Simulation summary

Calculations on PuH₂Br₆ (space group C2/c, no. 15) with r²SCAN+rVV10 yield an electron effective mass along c of 14 mₑ.